Simulation summary

According to r²SCAN, Ru₃Fe (C2/m) (remark: not the ground state) has a lowest zone-centre optic mode frequency (negative when imaginary) of 105.6 cm^-1.
At the r²SCAN level, Rb2ScInBr6 (R-3) shows a lowest zone-centre optic mode frequency (negative when imaginary) of 24.96 cm^-1, an average high-frequency dielectric constant of 3.547 and a n∞ (orientational average) of 1.883.